Calculated properties

Calculations on PtSi(110)/Si(111) interface with B substituted for Si (incorporated dose: 1.3x10^14 at/cm2) with r²SCAN (remark: an idealized interface; this method failed its lab check) yield an electron barrier of 0.72 eV and a hole barrier of 0.05 eV.